r2SCAN predicts that ZnPt<sub>2</sub>Zr (Pmmn) (remark: metallic, and in good metals electrons carry most of the heat) has a B/G ratio of 3.35, a longitudinal sound velocity of 4.36 km/s, a shear wave velocity of 2.01 km/s, an average acoustic velocity of 2.27 km/s, a θ<sub>Debye</sub> of 267 K and a minimum lattice thermal conductivity κ<sub>min</sub> of 0.73 W/mK. r2SCAN predicts that W3NiB3 (Cmcm) (remark: metallic, and in good metals electrons carry most of the heat) has a B/G ratio of 1.64, a longitudinal sound velocity of 6.55 km/s, a shear wave velocity of 3.80 km/s, an average acoustic velocity of 4.22 km/s, a θ<sub>Debye</sub> of 578 K and a minimum lattice thermal conductivity κ<sub>min</sub> of 1.7 W/mK. r2SCAN gives Hf3Mn2Ga (P4/mmm) (remark: metallic, and in good metals electrons carry most of the heat) a B/G ratio of 2.05, a longitudinal sound velocity of 4.55 km/s, a shear wave velocity of 2.48 km/s, an average acoustic velocity of 2.76 km/s, a θ<sub>Debye</sub> of 323 K and a minimum lattice thermal conductivity κ<sub>min</sub> of 0.82 W/mK. r2SCAN predicts that Pt<sub>5</sub>Rh<sub>5</sub>Co<sub>2</sub> (C2/m) (remark: metallic, and in good metals electrons carry most of the heat) has a B/G ratio of 2.17, a longitudinal sound velocity of 5.01 km/s, a shear wave velocity of 2.68 km/s, an average acoustic velocity of 2.99 km/s, a θ<sub>Debye</sub> of 368 K and a minimum lattice thermal conductivity κ<sub>min</sub> of 0.99 W/mK. r2SCAN gives Pd<sub>2</sub>CuTe<sub>4</sub> (C2/m) (remark: metallic, and in good metals electrons carry most of the heat) a B/G ratio of 3.09, a longitudinal sound velocity of 3.55 km/s, a shear wave velocity of 1.69 km/s, an average acoustic velocity of 1.90 km/s, a θ<sub>Debye</sub> of 199 K and a minimum lattice thermal conductivity κ<sub>min</sub> of 0.48 W/mK. r2SCAN predicts that CoSc<sub>2</sub>B<sub>6</sub> (Pbam) (remark: metallic, and in good metals electrons carry most of the heat) has a B/G ratio of 1.09, a longitudinal sound velocity of 10.3 km/s, a shear wave velocity of 6.60 km/s, an average acoustic velocity of 7.24 km/s, a θ<sub>Debye</sub> of 1034 K and a minimum lattice thermal conductivity κ<sub>min</sub> of 3.0 W/mK. r2SCAN predicts that Ag<sub>2</sub>RhLa (I4/mmm) (remark: metallic, and in good metals electrons carry most of the heat) has a B/G ratio of 3.34, a longitudinal sound velocity of 3.76 km/s, a shear wave velocity of 1.74 km/s, an average acoustic velocity of 1.96 km/s, a θ<sub>Debye</sub> of 215 K and a minimum lattice thermal conductivity κ<sub>min</sub> of 0.55 W/mK. r2SCAN predicts that CaLaO<sub>4</sub> (Cm) has a B/G ratio of 2.48, a longitudinal sound velocity of 4.88 km/s, a shear wave velocity of 2.50 km/s, an average acoustic velocity of 2.80 km/s, a θ<sub>Debye</sub> of 335 K and a minimum lattice thermal conductivity κ<sub>min</sub> of 0.89 W/mK.